Computed values

We ran r2SCAN+rVV10 on trigonal CsTlTiCl<sub>6</sub> (P312, trigonal) and found that its convex hull distance ΔE<sub>hull</sub> is 112 meV atom⁻¹, its cohesive energy per atom is 3.61 eV per atom, its ρ<sub>calc</sub> is 3.18 g/cm3 and its formation energy with SOC is -1.823 eV per atom.
When tetragonal CaTiO<sub>3</sub> perovskite (+2.4% axial strain in the [100] direction) is calculated with DFT-PBEsol (remark: doubtful), the m<sub>e</sub>* is 0.90 mₑ.
When monoclinic CsAuPSeS<sub>2</sub> (C2/m, monoclinic) (temp. 300 K) is calculated with r2SCAN+rVV10, the phononic part of the thermal conductivity for heat flow along the crystallographic a axis is 0.96 W/(m K), the κ<sub>L</sub> along b is 0.86 W/(m K) and the lattice thermal conductivity along the c axis is 1.9 W/(m K).
We ran r2SCAN+rVV10 on a (101)-oriented Cs2 S1 Se1 Te1 surface (Cc, no. 9) and found that its surface energy σ is 0.31 J/m2.
We ran SevenNet-l3i5 (machine-learned potential) on tetragonal Nb<sub>5</sub>Mo<sub>4</sub>Fe (P4/mmm, tetragonal) and found that its isotropic shear modulus μ (Hill approximation) is 40.10 GPa, its Young's modulus (Voigt–Reuss–Hill average) is 112.9 GPa, its c<sub>11</sub> is 263.5 GPa, its c<sub>12</sub> is 172.7 GPa, its c<sub>13</sub> is 177.0 GPa and its c<sub>33</sub> is 254.1 GPa.
When monoclinic LaPdCuSn<sub>2</sub> (P2<sub>1</sub>/m, monoclinic) is calculated with DFT-r2SCAN, the average QTAIM atomic volume of La is 23.5 Å^3, the average QTAIM atomic volume of Pd is 23.0 Å^3, the average QTAIM atomic volume of Cu is 16.9 Å^3 and the average QTAIM atomic volume of Sn is 23.6 Å^3.
We ran DFT-r2SCAN on tetragonal Mn<sub>2</sub>NiZn (P4mm, tetragonal) and found that its Fermi-level density of states is 0.49 per eV per atom.
We ran MACE-MPA-0 (machine-learned potential) on tetragonal La<sub>2</sub>NiO<sub>4</sub> (I4/mmm, tetragonal) (shear strain of +1.8% between the [100] and [001] directions) (remark: not the ground state) and found that its strain-induced change in total energy is 1.003 meV atom⁻¹ and its shear stress is 1.315 GPa.